DFT results

Within MACE-MPA-0+D3(BJ) (machine-learned potential), a nanosheet of In<sub>2</sub>TeSe is found to have a heat of formation of -0.31 eV/atom.